At the DFT (PBEsol) level, the (100) surface of Tl5Br4I (space group C2/m) (6.8 Å film) shows a conduction band minimum below the vacuum level of 3.27 eV.
At the r2SCAN+rVV10 level, hexagonal ZrN (space group No. 194) shows a minimum plasma energy over polarizations of 3.49 eV, an intermediate-to-maximum principal plasma frequency ratio of 0.54, a solar absorptivity of a planar surface of 32 %, a visible light transmission (VLT) at 10 nm film thickness of 41 %, a LSPR quality factor −ε′/ε″ (λ = 633 nm) of 1.02 and a R at 633 nm of 74 %.
At the r2SCAN+rVV10 level, orthorhombic BaSn2Bi3 (space group No. 59) shows a Ba 5d partial density of states at the Fermi level per eV per Ba atom of 0.29, a Sn 5s partial density of states at the Fermi level per eV per Sn atom of 0.039, a Sn 5p partial density of states at the Fermi level per eV per Sn atom of 0.25, a Bi 6s partial density of states at the Fermi level per eV per Bi atom of 0.016 and a Bi 6p partial density of states at the Fermi level per eV per Bi atom of 0.35.
According to r2SCAN+rVV10, trigonal RbScSnBr6 (space group No. 149) has a number of 4p electrons per rubidium atom in filled states of 6.0, an occupied Rb 4p band center relative to the valence band maximum of -9.97 eV, a number of 3d electrons per scandium atom in filled states of 1.5, a number of 5s electrons per tin atom in filled states of 2.0, an occupied Sn 5s band center relative to the valence band maximum of -4.72 eV and a number of 5p electrons per tin atom in filled states of 1.4.
At the HSE06 + spin-orbit coupling level, monoclinic La2PdS3 (space group No. 15) shows a σ/τ (undoped, 900 K) of 0.00023 ×10¹⁸ per Ω m s.
At the DD-RSH-CAM level, a cadmium monovacancy (V_{Cd}) in orthorhombic CdSiAsP (space group No. 24) shows a (2+/0) charge transition level above the VBM of 0.08 eV, a (2+/0) charge transition level below the CBM of 1.76 eV, a (0/2-) charge transition level above the VBM of 0.41 eV and a (0/2-) charge transition level below the CBM of 1.44 eV.
According to r2SCAN+U, trigonal InMoO4 (space group No. 164) has a rigidity modulus of 17.0 GPa, an E-modulus of 44.6 GPa, a Poisson's coefficient ν of 0.31, a mass per unit volume of 4.20 g/cm^3, a bulk modulus (K) of 33.8 GPa and a universal anisotropy of 1.0.
At the r2SCAN meta-GGA level, orthorhombic Ba(NH3)(BH4)2 (space group No. 62) shows an electron DOS mass m_de of 3.9 m0, an effective density of states in the conduction band at room temperature of 1.9e+20 per cm³, an E_CB2 − E_CB1 of 0.00 eV, a hole effective mass m_h* of 7.7 m0, an effective hole mass for density of states calculations of 13 m0 and an effective density of states at the valence band edge at room temperature of 1.2e+21 per cm³.
According to HSE06 hybrid DFT, the (-121) surface of Tm2(C2O4)3·6H2O (space group P-1) (ending in TmC2O6H5 over CO3H, from the bulk band edges) (remark: 4f levels left out) has a surface ionization potential of 8.31 eV.
At the r2SCAN meta-GGA level, monoclinic Ba2TaN3 (space group No. 15) (remark: without LO-TO splitting) shows an ω_max(Γ) of 948 cm^-1.
At the r2SCAN+U+rVV10 shifted to the HSE06 gap level, C4H12Cu3Mo2N2O10 (space group P-1) shows a long-wavelength index of refraction of 1.92, an optical permittivity ε_opt of 3.68, an optical constant n at 589 nm of 1.96, a Δn (long-wavelength limit) of 0.069, an optical anisotropy Δn (589 nm) of 0.088 and an Abbe value of 26.
At the PET-OMat-S (machine-learned potential) level, tetragonal PdCu2Ag (space group No. 123) shows a cell volume per atom of 14.2 Å^3/atom.
At the DD-RSH-CAM with spin-orbit coupling level, cubic HgCd3Se4 (space group No. 215) shows a computed DD-RSH-CAM direct–fundamental gap difference E_g,dir − E_g of 0.00 eV.
At the Boltzmann equation in r2SCAN level, cubic Au3Ge2Si3P6 (space group No. 217) (temperature: 300) shows a mean relative spectral width of the phonon modes at room temperature from Boltzmann transport theory at the r²SCAN level of 10.45 %.
According to PBEsol+SOC, a neutral boron monovacancy (V_{B}) (site 1 of 2) in monoclinic Ca4SmB3O10 (space group No. 8) (simulation box of 36 atoms) has a total spin moment m_s of the cell of 8.918 μB, a largest local magnetic moment (spin contribution) of 4.816 μB and a magnitude of the largest atomic orbital magnetic moment of 1.775 μB.
At the r2SCAN + spin-orbit coupling level, holes in rhombohedral Ca3UO6 (space group No. 148) shows a peak relaxation-time-normalized power factor at room temperature of 6.3 ×10¹⁰ W/(m K² s), a peak relaxation-time-normalized power factor at 600 K of 9.8 ×10¹⁰ W/(m K² s) and a peak relaxation-time-normalized power factor at 900 K of 9.3 ×10¹⁰ W/(m K² s).
At the r2SCAN+rVV10 level, tetragonal Ga4GeSb2Se (space group No. 121) shows an E_form of -0.24 eV atom⁻¹.
At the rMS-RPBEl level, a neutral tellurium monovacancy (V_{Te}) (next to 4 Cd) in monoclinic Cd2Hg3Se2Te3 (space group No. 8) (relative to the pure elements, supercell of 30 atoms) shows a defect formation energy of 2.38 eV.
According to r2SCAN meta-GGA, bromine at the selenium position (Br_{Se}) in hexagonal Hf4AlC2Se (space group No. 187) (site fraction 1/4) has a near-Fermi-level density of states (DOS, window half-width ≈ 0.4 eV) of 0.243 states/eV per atom.
According to r2SCAN meta-GGA, KBeMnSe3 (space group Cmcm) has a Mn 3d partial density of states at the Fermi level per eV per Mn atom of 0.44 and a Se 4p partial density of states at the Fermi level per eV per Se atom of 0.35.
At the r2SCAN meta-GGA level, tetragonal SmFe2Ge2 (space group No. 139) (remark: 4f moments left out) shows a volume dependence of the magnetic moment, ∂ln m/∂ln V of 0.63 and a bulk modulus (K) of 110 GPa.
According to PBEsol+SOC, trigonal MnNi3Ga2 (space group No. 164) (+0.75% isotropic strain within the (0001) plane) has a near-Fermi-level density of states (DOS, window half-width ≈ 0.2 eV) of 0.611 states/eV per atom, a largest local magnetic moment (spin contribution) of 3.364 μB and a magnitude of the largest atomic orbital magnetic moment of 0.014 μB.
At the r2SCAN meta-GGA level, Na2Cd(SO4)2·2H2O (space group P21/c) shows a number of 2p electrons per oxygen atom in filled states of 5.0 and an occupied O 2p band center relative to the valence band maximum of -2.97 eV.
At the r2SCAN+U level, NiPdUO6 (space group P42nm) shows an electric field gradient V_zz at Ni of 0.63 ×10²¹ V/m², an EFG asymmetry parameter η at the Ni site of 0.29, a Ni quadrupolar coupling magnitude of 2.47 MHz and a Ni NQR frequency ν_NQR (highest line) of 1.25 MHz.
At the r2SCAN meta-GGA level, cubic Dy5Mg24 (space group No. 217) shows a mass per unit volume of 3.28 g/cm^3, an energy above the lowest-energy combination of other phases of 9 meV per atom and a N(E_F) of 0.61 per eV per atom.
According to r2SCAN+rVV10, monoclinic La6Sb3AsS2 (space group No. 12) has a barycentre of the filled part of the Sb 5p band referenced to the Fermi energy of -2.19 eV, a number of 4s electrons per arsenic atom in filled states of 1.5, a barycentre of the filled part of the As 4s band referenced to the Fermi energy of -10.47 eV, a number of 4p electrons per arsenic atom in filled states of 3.8, a barycentre of the filled part of the As 4p band referenced to the Fermi energy of -2.51 eV and a number of 3p electrons per sulfur atom in filled states of 4.6.
At the HSE06 + spin-orbit coupling level, tetragonal Cd2SeS (space group No. 115) shows a σ/τ (undoped, 900 K) of 0.00015 ×10¹⁸ per Ω m s.
According to r2SCAN+rVV10, triclinic C12H11IO (space group No. 2) has an electron effective mass of 1.90 m0.
According to r2SCAN meta-GGA, PdTiF6 (space group R-3) (at 600 K) has a phonon frequency at 50% of cumulative κ_lat (grain size 100 nm) of 54 cm^-1 and a phonon frequency at 90% of cumulative κ_lat (grain size 100 nm) of 171 cm^-1.
According to r2SCAN+rVV10 with HSE06 band edges, Pnma Ni2Ge(001) on P2/c InTaO4(110) (remark: this method failed a lab check: a barrier's change between two metals on one substrate) has a φ_Bn of 1.77 eV and a φ_Bp of 3.59 eV.
According to r2SCAN meta-GGA, trigonal RaPtAsO6 (space group No. 149) has a magnetic moment per atom of 0.11 μB per atom.
At the r2SCAN meta-GGA level, monoclinic ZrCu (space group No. 8) (remark: the magnetic order is undecided) shows a magnetic moment per atom of 0.05 μB per atom.